Simulation summary

monoclinic Mg6S4SeTe (space group Cm) by PET-OMat-S (machine-learned potential) => unit-cell volume (Z = 2) 609.2 Å³
hexagonal Ag2InSn (space group P-6m2) by PET-MAD-S 1.6 (machine-learned potential) => unit-cell volume (Z = 1) 85.33 Å³
hexagonal Pd3Sn (space group P-6m2) by DFT (LDA) => unit-cell volume 64.76 Å³, number of atoms in the cell 4
rhombohedral AgHf2(PO4)3 (space group R-3c) by DFT-r2SCAN => unit-cell volume (hexagonal axes) 1535 Å³, number of formula units Z 6, volume per atom 14.21 Å³
hcp Cu (space group P63/mmc) by PBE+D3(BJ) => unit-cell volume 22.69 Å³, number of atoms in the cell 2
tetragonal Sc2Pt2Sn (space group P4/mbm) by DFT-r2SCAN => unit-cell volume 190.2 Å³, number of formula units Z 2
InGa2BN4 (space group P3m1) by DFT-r2SCAN => unit-cell volume 88.54 Å³, number of formula units Z 1, volume per atom 11.07 Å³
orthorhombic Sc2Zn (space group Cmcm) by PET-OMat-S (machine-learned potential) => unit-cell volume (12 atoms) 248.7 Å³
Ti15TcS32 (space group Cm) by DFT-r2SCAN => unit-cell volume 1889 Å³, number of formula units Z 2, volume per atom 19.68 Å³
orthorhombic PdSn by DFT-PBEsol => unit-cell volume (Z = 4) 151.8 Å³
Mo3Ge4Si2 (space group I4/mmm) by DFT-r2SCAN => unit-cell volume (18 atoms) 270.7 Å³
Ti2CoCuAl4 (space group R-3m) by DFT-r2SCAN => unit-cell volume (hexagonal axes) 336.9 Å³, number of atoms in the cell 24, volume per atom 14.04 Å³